Calculated properties

Formula  Symmetry  Method  Result
Pt5CuSi  P4/mmm, no. 123  SG4  cell volume V 102.9 Å³; number of formula units Z 1
Ba2Li6In  P-3m1, no. 164  HISS  unit cell volume (Z = 1) 266.2 Å³; volume per atom 29.58 Å³
GeInGa3Te7  P3m1, no. 156  r²SCAN+rVV10  unit cell volume (12 atoms) 336.1 Å³
K2ClBr  P4/mmm, no. 123  DFT-LDA  volume of the conventional unit cell 105.1 Å³; number of formula units Z 1; volume per atom 26.28 Å³
In5AlP6  P-4m2, no. 115  r²SCAN  cell volume V (Z = 1) 297.6 Å³
La2ZnO4  I4/mmm  r²SCAN  volume of the conventional unit cell (Z = 2) 205.0 Å³; volume per atom 14.64 Å³
NaO2  Cmce  r²SCAN  conventional cell volume (24 atoms) 305.3 Å³; volume per atom 12.72 Å³
V2InC  P63/mmc, no. 194  PET-MAD-S 1.6 (machine-learned potential)  unit-cell volume 106.7 Å³; number of formula units Z 2; volume per atom 13.33 Å³
Lu4O3S3  Pm  GGA-PBEsol  conventional cell volume 173.9 Å³; number of atoms in the cell 10; volume per atom 17.39 Å³
Pb3HfZrTiO9  P3m1  PET-MAD-S 1.6 (machine-learned potential)  unit-cell volume (15 atoms) 206.9 Å³
C40 TaSi2  P6422  GGA-PBEsol  cell volume V 128.7 Å³; number of formula units Z 3
CsRbAg2PdTe3  Cmce  r²SCAN+rVV10  cell volume (64 atoms) 1959 Å³
YZrBi  I4/mmm, no. 139  HSE  volume of the conventional unit cell (Z = 4) 316.5 Å³
zircon-type ScVO4  -  GGA-PBEsol  unit cell volume (24 atoms) 278.4 Å³
BaAu3Si  I4mm, no. 107  PET-OMat-S (machine-learned potential)  cell volume 231.3 Å³; number of atoms in the cell 10
sinoite (Si2N2O)  -  MACE-MPA-0 (machine-learned potential)  cell volume 243.9 Å³; number of atoms in the cell 20
GeTe  Ibam  DFT-LDA  unit-cell volume (Z = 8) 542.9 Å³
Ba24HoSc23O60  Pm, no. 6  r²SCAN  unit cell volume (Z = 1) 1698 Å³
trigonal Se  P3121, no. 152  MACE-MPA-0+D3(BJ) (machine-learned potential)  unit cell volume (3 atoms) 86.15 Å³
Pt3Sb  P63/mmc, no. 194  r²SCAN  unit cell volume 134.5 Å³; number of atoms in the cell 8
CaY4  I4/m, no. 87  rev-vdW-DF2  volume of the unit cell 328.5 Å³; number of atoms in the cell 10; volume per atom 32.85 Å³
HfMo5  Cmmm, no. 65  HISS  cell volume (Z = 2) 192.9 Å³; volume per atom 16.07 Å³
Sr3Ge7Si5O27  P1, no. 1  HSE  unit cell volume (Z = 1) 542.2 Å³; volume per atom 12.91 Å³
ScSb  P63/mmc  GGA-PBE  volume of the conventional unit cell 126.9 Å³; number of formula units Z 2